Calculated properties

When GdTlP₄O₁₂ (No. 15) is calculated with r²SCAN, the spin splitting between the valence band edges is 0.02 eV and the spin splitting between the conduction band edges is 0.70 eV.

When GdCd₄O₁₀B₃ (No. 8) is calculated with r²SCAN, the calculated band-gap energy is 2.63 eV.

We ran HSE on AlGaHgS₄ (No. 82) and found that its calculated direct gap Eg^dir is 3.00 eV, its bandgap calculated with spin–orbit coupling (SOC) is 2.99 eV and its calculated Eg^dir (with SOC) is 2.99 eV.

When Rb₂HgO₂(001) [I4/mmm]/cuprous oxide (110) [Pn3̄m] is calculated with r²SCAN+rVV10, the work of separation per unit area is 0.992 J/m², the d_min (film–substrate) is 1.81 angstrom and the interface dipole is -4.61 eV.

We ran r²SCAN on V₂Ba₂TeO₁₀ (No. 61) and found that its per-atom electron population of the occupied Ba(5p) states is 5.9, its occupied Ba 5p band centre relative to the VBM is -9.96 eV, its per-atom electron population of the occupied V(3d) states is 2.9, its occupied V 3d band centre relative to the VBM is -3.01 eV, its per-atom electron population of the occupied Te(5s) states is 0.7 and its occupied Te 5s band centre relative to the VBM is -8.74 eV.

We ran the RPA on the volume (on r²SCAN's orbitals) on ZnAg₂I₄ (No. 82) and found that its RPA equilibrium volume is 34.64 Å³ per atom.

We ran r²SCAN on CsCl-type ZnAg and found that its Ag-4d N(EF) per eV per Ag atom is 0.035 and its Zn-3d N(EF) per eV per Zn atom is 0.004.

We ran r²SCAN with HSE06 band edges on Al at the Ti position in tetragonal TiMg₂O₄ (optimal growth conditions for forming the defect) and found that its charge-state +1 formation energy (EF at the VB maximum) is 0.96 eV, its charge-state 0 formation energy (EF at the VB maximum) is 1.92 eV and its charge-state -1 formation energy (EF at the VB maximum) is 3.12 eV.

When MgCaGe (No. 62) is calculated with r²SCAN+SOC (remark: The undoped crystal's own electrons and holes change the coefficient by 10 μV/K or more up to 10¹⁸ per cm³ at 300 K, up to 10¹⁹ at 600 K and up to 10²⁰ at 900 K, and the second set's often at heavier doping and lower temperature too. Those values, of which some even have their sign reversed, hang on the gap, and on giving electrons and holes the same relaxation time. r2SCAN usually makes a gap too narrow. HSE06 gives these bands a gap of 0.27 eV), the Seebeck coefficient α at 600 K without doping is -14 μV K⁻¹ and the Seebeck coefficient α at 900 K without doping is -26 μV K⁻¹.

When Ga₃Ru₄Sc (No. 47) is calculated with r²SCAN, the formation enthalpy is -0.43 eV atom⁻¹.

When V₈Ti (No. 139) is calculated with r²SCAN, the largest atom-resolved magnetic moment is 1.70 μ_B, the magnetic polarization J is 0.00 T, the magnitude of the spin polarisation P at the Fermi energy is 0.00 % and the energetic preference for ferromagnetism over the lowest-lying alternative ordering is -56 meV per magnetic atom.

We ran PET-MAD-S 1.6 (machine-learned potential) on GaInScN₃ (No. 156) (under 6 GPa) and found that its mean atomic volume is 10.8 Å³ per atom.

When PaFeBiO₆ (No. 35) is calculated with r²SCAN+U shifted to the HSE06 gap, the calculated absorption onset energy minus bandgap is 0.40 eV, the direct absorption edge (α = 10 μm⁻¹) is 2.90 eV, the absorption coefficient at 589 nm from direct transitions is 1.8 per μm and the photovoltaic efficiency limit of a 0.5 μm film from direct optical transitions is 18.6 %.

We ran OFR2 on Ta₃Hf₂N₄ (No. 164) and found that its N(E) within ~0.2 eV of EF is 0.330 states/eV per atom.

When Zn₂CeBaSi₂ (No. 164) is calculated with r²SCAN, the electric field gradient Vzz at Ba is -8.41 ×10²¹ V/m², the EFG asymmetry parameter η at the Ba site is 0.02, the Ba quadrupolar coupling constant CQ (absolute value) is 48.0 MHz, the maximum barium nuclear quadrupole resonance (NQR) frequency is 24.0 MHz, the electric field gradient Vzz at Zn is 6.72 ×10²¹ V/m² and the EFG asymmetry parameter η at the Zn site is 0.00.

When SrCrF6 (P312) is calculated with PBEsol+U, the elastic Debye temperature θD is 258.5 K.

We ran r²SCAN+rVV10 on aluminum(001) on top of polar orthorhombic hafnia-structured zirconia(100) (remark: this method failed its lab check) and found that its interface separation energy is 1.22 J/m², its effective work of adhesion min(W_sep, 2γ_metal) is 1.22 J/m² and its angle of contact is 89 degrees.

We ran r²SCAN on In₃MnY₈ (No. 186) and found that its per-atom electron population of the occupied In(5p) states is 2.6 and its mean energy of the filled indium 5p states measured from the Fermi level is -1.74 eV.

We ran HSE on the AuLaOSe (111) surface (No. 67) (outermost layer a half layer of Au, subsurface La, from the bulk band edges) and found that its surface EA is 2.05 eV.

When InBPSb (No. 115) is calculated with GGA-PBEsol, the formation enthalpy is 0.19 eV atom⁻¹.

When GaIrSc₂ (No. 225) is calculated with r²SCAN, the Sc-3d N(EF) per eV per Sc atom is 0.43, the Ir-5d N(EF) per eV per Ir atom is 0.39, the Ga-4s N(EF) per eV per Ga atom is 0.049 and the Ga-4p N(EF) per eV per Ga atom is 0.26.

We ran r²SCAN+U+rVV10 on CoNaCsI₄ (No. 11) and found that its Na quadrupolar coupling constant CQ (absolute value) is 1.55 MHz, its maximum sodium nuclear quadrupole resonance (NQR) frequency is 0.780 MHz, its electric field gradient Vzz at Co is 0.64 ×10²¹ V/m², its EFG asymmetry parameter η at the Co site is 0.18, its Co quadrupolar coupling constant CQ (absolute value) is 6.55 MHz and its maximum cobalt nuclear quadrupole resonance (NQR) frequency is 1.40 MHz.

We ran r²SCAN on amorphous Zr51La20Ta19Cu10 (remark: a learned potential made the glass; the alloy has partly unmixed) and found that its density ρ is 8.00 g cm⁻³.

We ran HSE on Zn₂O₂F₄ (No. 12) and found that its calculated direct gap Eg^dir is 4.82 eV.